Computed values

Crystal	Symmetry	Functional	Result
Au (111) (Fm-3m) on Ba3GeO (010) (Pnma)	-	r²SCAN+rVV10	shortest interatomic distance across the interface 3.12 Å; interface dipole barrier 3.05 eV
C6H8N6	No. 15	r²SCAN+rVV10 shifted to the HSE06 gap	direct-transition absorption onset at α = 1 × 10⁴ cm⁻¹ 4.72 eV; calculated absorption onset relative to the band gap 0.12 eV; direct-transition absorption onset at α = 10 × 10⁴ cm⁻¹ 4.72 eV; direct absorption coefficient at 589 nm 0.00 per μm; ideal solar conversion efficiency of a 0.5 micron thick PV cell without phonon-assisted absorption 0.0 %
Ag1 Cr1 S4 Ti1	No. 10	r²SCAN	number of electrons in occupied 4d states per Ag atom 9.8; centre of gravity of the occupied Ag 4d states with respect to the top of the valence band -3.47 eV; number of electrons in occupied 3d states per Cr atom 4.7; centre of gravity of the occupied Cr 3d states with respect to the top of the valence band -2.33 eV; number of electrons in occupied 3d states per Ti atom 2.6; centre of gravity of the occupied Ti 3d states with respect to the top of the valence band -3.22 eV
Ba3 Fe1 O9 Ru2	No. 194	r²SCAN+U	average volume per atom 13.4 A^3/atom